crystal & space group & case & method & remark & result \\
\hline
CaSnF6 & P312, no. 149 & - & r2SCAN & - & bulk over shear modulus 1.85; longitudinal sound speed 3.91 km/s; transverse sound speed 2.19 km/s; mean sound speed 2.44 km/s; Debye temperature 293 K; minimum lattice thermal conductivity 0.75 W/(m K) \\
La4CoBi2 & I4/mmm & (100) surface, 12.4 Å film & HISS & - & density of states within about 0.2 eV of the Fermi level 0.586 states/eV per atom \\
SiBiP & Pc, no. 7 & - & r2SCAN+rVV10 & - & interband ε2 (3 eV) 14; interband ε2 (5 eV) 15 \\
Hf2AlGe3 & Amm2, no. 38 & - & r2SCAN & - & nearest neighbours (Al–Ge) 2.67 Å; nearest neighbours (Ge–Ge) 2.68 Å; nearest neighbours (Hf–Ge) 2.73 Å \\
amorphous AlN & - & Cl on N's site, mean over sites & HSE06 & this method failed its lab check in oxides; a learned potential made the glass; the carrier often lies away from the defect & transition level above valence band (+2/0) 2.31 eV; transition level below conduction band (+2/0) 1.21 eV \\
C4H8Cl2O2Sn & P21/c, no. 14 & - & r2SCAN+rVV10 & - & elastic constant (C46) 3.1 GPa \\
Sr3NbTi2O9 & P-3m1, no. 164 & oxygen-site sulfur (next to 2 Ti), 1 in 27 & SevenNet-0 (machine-learned potential) & - & substitution energy 3.35 eV \\
andalusite (Al2SiO5) & - & aluminum self-interstitial, in the growth that favours it most & r2SCAN with HSE06 band edges & further charges may be stable & formation energy with Fermi level in mid gap 3.18 eV \\